Cd5ZnSe4Te2 (Cm), neutral Cd vacancy (site 5 of 5), 36-atom cell, from the pure elements by DFT (r2SCAN) -> defect formation energy 3.32 eV
Mo₁₃PdS₂₆ (R3, no. 146), neutral vacant S site, S-rich conditions by r2SCAN+rVV10 -> defect formation energy 1.57 eV
Al₃Co₃CuRu (P4mm, no. 99), neutral vacant Al site (next to 9 Al, 1 Co and 4 Ru), 32-atom cell, chemical potentials of the pure elements by DFT-PBEsol -> defect formation energy 2.67 eV
Bi₃NbO₇ (C222₁, no. 20), neutral vacant Nb site, 44-atom cell, chemical potentials of the pure elements by SevenNet-l3i5 (machine-learned potential) -> defect formation energy 12.05 eV
BaHLiO (P4/nmm, no. 129), neutral vacant H site, 32-atom cell, chemical potentials of the pure elements by r2SCAN+D3(BJ) -> defect formation energy 1.41 eV
hexagonal Fe₃Ge, neutral vacant Ge site, Ge-rich conditions by DFT (r2SCAN) -> defect formation energy 2.06 eV
MoO₁₂Te₃Y₂ (Pnma, no. 62), neutral vacant Te site, lattice site 8d, (x, y, z) = (0.17, 0.59, 0.73), μ_Te at the Te-rich limit by r2SCAN+rVV10 -> defect formation energy 5.77 eV
ZrPt6Ag (P4/mmm), neutral Pt-on-Ag antisite, 32-atom cell, from the pure elements by PET-MAD-S 1.6 (machine-learned potential) -> defect formation energy 0.21 eV
AuPdRhZr (Pmmm, no. 47), neutral vacant Au site, 32-atom cell, chemical potentials of the pure elements by hybrid DFT (HSE06) (remark: doubtful: it includes the strain energy of another functional's geometry) -> defect formation energy 1.77 eV
Zr4GaAl (P4/mcc), neutral Al vacancy, 24-atom cell, from the pure elements by r2SCAN+SOC -> defect formation energy 2.45 eV
Al₃HfNiRh₂Zr₂ (Cm, no. 8), neutral Hf-on-Rh antisite, 27-atom cell, chemical potentials of the pure elements by r2SCAN+SOC (remark: doubtful: it includes the strain energy of another functional's geometry) -> defect formation energy 3.66 eV
CaTh4(AsO4)6 (C2), neutral O vacancy, O-rich by DFT (r2SCAN) -> defect formation energy 2.12 eV